DFT results

## Zn₂Cd₃S₂Te₃ (space group Imm2, orthorhombic)
PBEsol results
unit cell volume: 551.4 Å³
number of atoms in the cell: 20

## TaNbAs₄ (space group P1, triclinic)
GAM results
unit-cell volume: 107.6 Å³
number of formula units Z: 1

## TlYbF₃ (space group Pm-3m, cubic)
HSE06 results
remark: doubtful: two programs disagree under PBEsol
volume of the conventional unit cell (5 atoms): 85.45 Å³
volume per atom: 17.09 Å³

## Hg₃Sb (space group Pmmm, orthorhombic)
r2SCAN results
unit cell volume: 107.3 Å³
number of atoms in the cell: 4

## gallium phosphide
PET-OMAD-S (machine-learned potential) results
conventional cell volume: 160.8 Å³
number of formula units Z: 4

## BaGaAlSe₄ (space group P4/nbm, tetragonal)
PBEsol results
volume of the conventional unit cell (Z = 2): 391.9 Å³
volume per atom: 27.99 Å³

## TiSi₂O₆ (space group Ibam, orthorhombic)
HSE06 results
unit cell volume: 529.2 Å³
number of atoms in the cell: 36
volume per atom: 14.70 Å³

## InSiAsO₆ (space group P-31c, trigonal)
HSE06 results
conventional cell volume (18 atoms): 178.4 Å³
volume per atom: 9.910 Å³

## K₃PrS₃ (space group R-3c, rhombohedral)
r2SCAN results
conventional cell volume (hexagonal axes, 42 atoms): 1193 Å³

## Al₄N₂AsP (space group Cc, monoclinic)
SevenNet-l3i5 (machine-learned potential) results
unit cell volume (Z = 4): 480.4 Å³
volume per atom: 15.01 Å³

## LaOs4Bi12 (space group Im-3)
PET-MAD-S 1.6 (machine-learned potential) results
volume of the unit cell (Z = 2): 920.4 Å³

## FeIrAl₂ (space group I4/mmm, tetragonal)
r2SCAN results
unit cell volume: 104.6 Å³
number of formula units Z: 2

## LiSmSe₂ (space group R-3m, rhombohedral)
PBEsol results
unit cell volume (hexagonal axes, 12 atoms): 277.6 Å³

## Ta₅Mo₃ (space group Pmm2, orthorhombic)
PBEsol results
cell volume (8 atoms): 133.2 Å³
volume per atom: 16.65 Å³

## Sc3Ga (space group Immm)
PBEsol results
unit-cell volume: 166.8 Å³
number of formula units Z: 2

## CaZn₂Sb₂ (space group P-3m1, trigonal)
PBE results
unit-cell volume: 130.3 Å³
number of atoms in the cell: 5

## bromine monofluoride (space group Cmc2₁, orthorhombic)
r2SCAN+rVV10 results
unit cell volume (8 atoms): 178.9 Å³

## Zn₂CdSnO₄ (space group Imm2, orthorhombic)
SevenNet-0 (machine-learned potential) results
cell volume: 272.8 Å³
number of formula units Z: 2

## L12 TiPt₃ (space group Pm-3m, cubic)
PBEsol+D3(BJ) results
unit-cell volume (4 atoms): 57.53 Å³

## Ni4In3Sn2Sb (space group P3m1)
PET-OMat-S (machine-learned potential) results
volume of the unit cell (Z = 1): 191.6 Å³

## LiFeSiO4 (space group Pc)
r2SCAN+U results
cell volume (14 atoms): 166.0 Å³
volume per atom: 11.86 Å³

## C₄H₁₀ (space group P2₁/c, monoclinic)
rVV10 results
volume of the unit cell: 209.0 Å³
number of formula units Z: 2
volume per atom: 7.465 Å³

## IrRu (space group Pm-3m, cubic)
MACE-MPA-0 (machine-learned potential) results
unit cell volume: 29.84 Å³
number of atoms in the cell: 2
volume per atom: 14.92 Å³

## Ni₄GaGe (space group Pmc2₁, orthorhombic)
r2SCAN results
cell volume: 137.3 Å³
number of formula units Z: 2

## hcp nickel (space group P6₃/mmc, hexagonal)
MEAM (force field) results
cell volume V (2 atoms): 21.87 Å³

## RuRh₃Be₁₆Al₄ (space group P-43m, cubic)
r2SCAN results
cell volume V (Z = 1): 226.8 Å³

## C15 ytterbium dialuminide
r2SCAN results
unit-cell volume: 480.2 Å³
number of formula units Z: 8

## InAlSb2 (space group P-4m2)
PET-OMat-S (machine-learned potential) results
unit cell volume (4 atoms): 132.8 Å³

## Nb3MoS7Se (space group P3m1)
PBE+D3(BJ) results
cell volume V: 224.6 Å³
number of formula units Z: 1
volume per atom: 18.71 Å³

## zinc silicon nitride (space group I-42d, tetragonal)
r2SCAN results
volume of the conventional unit cell (Z = 4): 163.9 Å³

## NaBiSe₂ (space group P3m1, trigonal)
PET-MAD-S 1.6+D3(BJ) (machine-learned potential) results
conventional cell volume: 130.7 Å³
number of formula units Z: 1
volume per atom: 32.67 Å³

## Sc₃₅AlSb₁₈P₁₈ (space group P3m1, trigonal)
r2SCAN results
conventional cell volume: 1579 Å³
number of formula units Z: 1